PtPb2SeS2 (C2/c)
functional: DFT-HSE06
mean density of states in a window of roughly ±0.4 eV centred on EF: 0.247 states/eV per atom

Sn5Mg2S5Se2 (R3m), lattice fixed to that of Mg2Pb5S5Se2
functional: DFT-PBEsol
mean density of states in a window of roughly ±0.4 eV centred on EF: 0.064 states/eV per atom

Ir7Ru9 (P3m1)
functional: DFT-HSE06
mean density of states in a window of roughly ±0.4 eV centred on EF: 0.717 states/eV per atom

SnNb3S5Se3 (P3m1), 0.5 GPa
functional: GFN1-xTB (tight binding)
remark: doubtful: it relaxed to a cell whose proportions differ from the given one's by over 8%
mean density of states in a window of roughly ±0.4 eV centred on EF: 0.876 states/eV per atom

Si8C7Ge (Amm2), Va_C (q = 0) (site 2 of 4), 32 atoms/cell
functional: DFT-PBEsol
mean density of states in a window of roughly ±0.4 eV centred on EF: 0.102 states/eV per atom

TaCaSr2O6 (P2_1/c)
functional: DFT-PBEsol
mean density of states in a window of roughly ±0.4 eV centred on EF: 0.992 states/eV per atom

SnSi4CGe4 (I-4m2), B_C, 1 in every 5 substituted
functional: DFT-PBEsol
mean density of states in a window of roughly ±0.4 eV centred on EF: 0.168 states/eV per atom

Co2FeMnSi2 (Pmc2_1), superlattice period 1 + 1
functional: DFT-HSE06
mean density of states in a window of roughly ±0.4 eV centred on EF: 0.204 states/eV per atom
spin polarization near the Fermi level: 33.77 %
maximum atom-resolved spin moment: 3.774 μ_B

Nb3Ta8 (C2/m), 3 GPa
functional: WC
mean density of states in a window of roughly ±0.4 eV centred on EF: 1.345 states/eV per atom

CdAl2Pd9 (P-3m1)
functional: r2SCAN+rVV10
mean density of states in a window of roughly ±0.4 eV centred on EF: 0.760 states/eV per atom

Zn2Ag5Ca2 (P4/mmm), Ca_i (q = 0), 36 atoms/cell
functional: WC
mean density of states in a window of roughly ±0.4 eV centred on EF: 0.393 states/eV per atom

AuAgTi4Zr6 (I4/mmm)
functional: DFT-HSE06
mean density of states in a window of roughly ±0.4 eV centred on EF: 0.830 states/eV per atom

Ta6FeRu (Amm2), 1 + 1 superlattice
functional: DFT-r2SCAN
mean density of states in a window of roughly ±0.4 eV centred on EF: 0.631 states/eV per atom

Zr3YN4 (Pm-3m), Ta_Zr, 1 in every 12 substituted
functional: r2SCAN+SOC
mean density of states in a window of roughly ±0.4 eV centred on EF: 0.299 states/eV per atom

Hf3Se4Te2 (C2/m), Va_Hf (q = 0) (next to 6 Se), 27 atoms/cell
functional: rVV10
mean density of states in a window of roughly ±0.4 eV centred on EF: 0.472 states/eV per atom

V8Ga4BC3 (R3m)
functional: v2-sregTM
mean density of states in a window of roughly ±0.4 eV centred on EF: 0.522 states/eV per atom

cubic SnNb3
functional: DFT-r2SCAN
mean density of states in a window of roughly ±0.4 eV centred on EF: 1.094 states/eV per atom

CuZnMg5Ca (C2/m)
functional: HSE12s
mean density of states in a window of roughly ±0.4 eV centred on EF: 0.393 states/eV per atom

CdTe (P6_3/mmc)
functional: DFT-HSE06
mean density of states in a window of roughly ±0.4 eV centred on EF: 0.217 states/eV per atom

AgTa7 (Im-3m)
functional: MN12-L
mean density of states in a window of roughly ±0.4 eV centred on EF: 1.021 states/eV per atom

Al9Co2Sr (P6/mmm), Fe_Co, 1 in every 4 substituted
functional: HISS
mean density of states in a window of roughly ±0.4 eV centred on EF: 0.181 states/eV per atom

HfTe (P4/nmm)
functional: rev-vdW-DF2
mean density of states in a window of roughly ±0.4 eV centred on EF: 0.673 states/eV per atom
GH: 34.88 GPa
Young's modulus (Voigt–Reuss–Hill average): 85.36 GPa
C11: 149.4 GPa
C12: 81.86 GPa
C13: 24.63 GPa

ScY3Mg2 (P4/mmm), Sc_Mg (q = 0), 54 atoms/cell
functional: DFT-HSE06
mean density of states in a window of roughly ±0.4 eV centred on EF: 0.964 states/eV per atom

Cu2La2S5 (P4_2/m)
functional: HSEsol
mean density of states in a window of roughly ±0.4 eV centred on EF: 0.256 states/eV per atom

Al4PdSi (I4_1/amd)
functional: mBEEF
mean density of states in a window of roughly ±0.4 eV centred on EF: 0.266 states/eV per atom

Au4Ta (I4/m)
functional: DFT-PBEsol
mean density of states in a window of roughly ±0.4 eV centred on EF: 0.658 states/eV per atom

SrAgBr6 (P-1)
functional: SOGGA
mean density of states in a window of roughly ±0.4 eV centred on EF: 0.324 states/eV per atom

ScFeAl2 (Cmcm), spins ferromagnetic
functional: DFT-r2SCAN
mean density of states in a window of roughly ±0.4 eV centred on EF: 0.571 states/eV per atom
spin polarization near the Fermi level: -14.85 %
maximum atom-resolved spin moment: 1.716 μ_B

Pd4Nb3Si4 (Immm), lattice fixed to that of Zr3Pd4Si4
functional: DFT (LDA)
mean density of states in a window of roughly ±0.4 eV centred on EF: 0.609 states/eV per atom

GaCo4 (I4/m), ↑↓↑↓ spin stacking of (001) planes
functional: DFT-PBEsol
mean density of states in a window of roughly ±0.4 eV centred on EF: 1.702 states/eV per atom
maximum atom-resolved spin moment: 0.000 μ_B
total energy with respect to the ferromagnetically initialised solution: 62.55 meV per Co atom

PdRuAs (F-43m), Ge_As, 1 in every 16 substituted
functional: DFT-r2SCAN
mean density of states in a window of roughly ±0.4 eV centred on EF: 0.508 states/eV per atom

Au6TiZr2Hf3 (Cmm2)
functional: DFT-HSE06
mean density of states in a window of roughly ±0.4 eV centred on EF: 0.400 states/eV per atom